Simulation summary

r2SCAN meta-GGA predicts that La4PdAl (space group P21/m) has a formation energy of -0.41 eV per atom.

r2SCAN meta-GGA gives CoRhAs (space group Pnma) a formation energy of -0.25 eV per atom.

r2SCAN meta-GGA gives Cs2HgClBr3 (space group Immm, No. 71) a formation energy of -1.58 eV per atom.

r2SCAN meta-GGA predicts that LuZrCdTl5 (space group Pmmm) has a formation energy of -0.10 eV per atom.

DFT (PBEsol) predicts that CsPbBr3 (space group I4/mcm, No. 140) has a formation energy of -1.42 eV per atom.

r2SCAN+rVV10 gives AgCu2PO4 (space group Cmcm, No. 63) a formation energy of -1.32 eV per atom.

r2SCAN+rVV10 predicts that YInSe2 (space group R-3m, No. 166) has a formation energy of -1.50 eV per atom.

r2SCAN meta-GGA predicts that Li3Al2 (space group R-3m, No. 166) has a formation energy of -0.19 eV per atom.

r2SCAN+U gives La4CuMn3O12 (space group P-1, No. 2) a formation energy of -2.87 eV per atom.

DFT (PBEsol) gives Pd3Cu2Sb (space group Cmmm, No. 65) a formation energy of -0.26 eV per atom.

vdW-DF2 predicts that spinel ZnGa2O4 (space group Fd-3m, No. 227) has a formation energy of -1.88 eV per atom.

r2SCAN meta-GGA gives Ti2Rh9Sn (space group P4/mmm, No. 123) a formation energy of -0.55 eV per atom.

r2SCAN+U predicts that CaZn2MnF8 (space group I-4) has a formation energy of -3.08 eV per atom.

r2SCAN meta-GGA gives Ca2Pd3AgSn4 (space group P-4m2, No. 115) a formation energy of -0.59 eV per atom.

r2SCAN meta-GGA gives Sc6RhIn5 (space group Cmmm, No. 65) a formation energy of -0.57 eV per atom.

r2SCAN meta-GGA predicts that YRuAl (space group Pnma, No. 62) has a formation energy of -0.59 eV per atom.